TaRhPd6 in I4/mmm by r²SCAN → formation energy per atom -0.33 eV per atom
Pd8Ge2As in C2/m by r²SCAN → formation energy per atom -0.43 eV per atom
HfPdAg in Cmcm, #63 by r²SCAN → formation energy per atom -0.49 eV per atom
La3YO6 in Ia-3, #206 by r²SCAN → formation energy per atom -3.71 eV per atom
DyAuPd4 in F-43m by PET-OMat-S (machine-learned potential) → formation energy per atom -0.60 eV per atom
MnNi4 in Cmmm, #65 by r²SCAN → formation energy per atom -0.16 eV per atom
YNiTiS5 in Pbam, #55 by r2SCAN+rVV10 → formation energy per atom -1.35 eV per atom
Y4AuSe3 in Cmmm, #65 by r²SCAN → formation energy per atom -1.76 eV per atom